Calculated properties

magnesium calcium oxide (Mg3CaO4) [Pmmm] was studied in r2SCAN, where its lowest optical phonon frequency at Γ (imaginary shown as negative) equals 138.3 1/cm, its directionally averaged linear coefficient of thermal expansion (CTE) at 300 K equals 12.12 ×10⁻⁶ K⁻¹, its Grüneisen parameter at 300 K equals 1.790, its isobaric heat capacity at 300 K equals 158.00 J/(mol K) and its third-law entropy at 298.15 K equals 130.32 J/(mol K).